DFT results

Au₄YLa in No. 12 by r2SCAN → resistivity times mean free path along worst axis 17.5 ×10⁻¹⁶ Ω m²
Sn₃ZnPt₄Ca₂ in No. 115 by r2SCAN → resistivity times mean free path along worst axis 32.4 ×10⁻¹⁶ Ω m²
Au₈Ag₂Cu in No. 12 by r2SCAN → resistivity times mean free path along worst axis 10.9 ×10⁻¹⁶ Ω m²
EuCuSe₂O₆ in No. 15 by r²SCAN+U → resistivity times mean free path along worst axis 519 ×10⁻¹⁶ Ω m², spin polarisation of current 100 %